Li₃AlN₂ (lithium aluminum nitride) in Ia-3 / r²SCAN / root-mean-square displacement of Li along one axis at 0 K: 0.076 Å / root-mean-square displacement of Al along one axis at 0 K: 0.042 Å / root-mean-square displacement of N along one axis at 0 K: 0.052 Å
KBiSnCl₆ in P4₂nm / r2SCAN+rVV10 / number of electrons in occupied 3p states per K atom: 6.0 / occupied K 3p band centre relative to the VBM: -12.40 eV / number of electrons in occupied 6s states per Bi atom: 2.0 / occupied Bi 6s band centre relative to the VBM: -9.84 eV / number of electrons in occupied 6p states per Bi atom: 1.8 / number of electrons in occupied 5s states per Sn atom: 1.9
Ba₆RhPd₂Ag in R3 / r²SCAN / heat of formation: -0.33 eV/atom
MoSe₂ (molybdenum diselenide) in P-6m2 / GW (G₀W₀@r2SCAN) / calculated band-gap energy: 1.38 eV; vs observed: MoSe2 (P63/mmc): band gap = 1.1 eV (n-type)
ZrAuIn (11-20) in P6₃/mmc, film thickness 4.8 Å / BLYP / N(E) within ~0.2 eV of EF: 1.085 states/eV per atom
Y₃MgSn₂ in Immm / r²SCAN (remark: the magnetic order is undecided) / net magnetic moment μ: 0.07 μB per atom
Tl₂MgU₂Se₆ in C2/m / HSE / calculated band-gap energy: 2.01 eV
CrN (chromium nitride) in I4₁md / r²SCAN / ħω_p: 1.18 eV / √⟨v_F²⟩: 1.39 ×10⁵ m/s / ρ·λ: 54.9 ×10⁻¹⁶ Ω m² / min. plasma freq.: 0.96 eV / maximum Drude plasma frequency: 1.28 eV / ρ × λ (best axis): 47.4 ×10⁻¹⁶ Ω m²
Mg₂RuZn₆ in C2/m / r²SCAN (remark: has imaginary modes; without LO-TO splitting) / highest-frequency Γ mode without LO–TO splitting: 282 cm⁻¹
CaTiGeO₅ in C2/c / r2SCAN shifted to the HSE06 gap / direct-transition absorption onset at α = 1 × 10⁴ cm⁻¹: 4.56 eV / calculated E_onset − Eg: 0.08 eV / direct-transition absorption onset at α = 10 × 10⁴ cm⁻¹: 4.89 eV / direct absorption coefficient at 589 nm: 0.00 per μm / ideal solar cell efficiency η (thickness L = 0.5 μm, direct absorption): 0.0 %
Sr₃Pt₈In in R3m / r²SCAN / mean interband ε″ (800–2500 nm): 35
YCuO3 in R-3c / r2SCAN+rVV10 / N(E) within ~0.2 eV of EF: 0.229 states/eV per atom
Hf₃Ni₄Si₄ in Immm / r²SCAN / N(E) within ~0.4 eV of EF: 0.346 states/eV per atom
CrIr₂ in C2/m / r²SCAN / N(E) within ~0.4 eV of EF: 0.904 states/eV per atom / modulus of rigidity (Hill average): 169.4 GPa / aggregate Young's modulus Y (VRH): 421.1 GPa / highest Γ-point phonon frequency of the simulation cell: 250.7 cm⁻¹ / max. atomic spin moment ms: 2.368 Bohr magnetons / ν (Hill average): 0.243
InAlWO6 in P-31c / r²SCAN / root-mean-square displacement of In along one axis at 298 K: 0.065 Å / root-mean-square displacement of Al along one axis at 298 K: 0.065 Å / root-mean-square displacement of W along one axis at 298 K: 0.056 Å / root-mean-square displacement of O along one axis at 298 K: 0.071 Å
Ag₃IrBr₂Cl₆ in C2/m / r2SCAN+rVV10 / saturation magnetisation μ_0M_s: 0.020 T / degree of spin polarisation at the Fermi energy: 0.0 %